tetragonal RuZnSn in I4/mmm
functional: r²SCAN
energy above the convex hull: 61 meV atom⁻¹
cohesive energy of the solid: 3.79 eV per atom
density of states at the Fermi level: 0.56 per eV per atom
γ$_{bare}$: 3.99 mJ/(mol K²)
D$_{calc}$: 9.48 g cm⁻³
energy of formation including the spin-orbit interaction: -0.108 eV per atom